r²SCAN predicts that monoclinic barium zincate (BaZnO2) [C2/c, monoclinic] has a net moment per formula unit of 0.00 μB.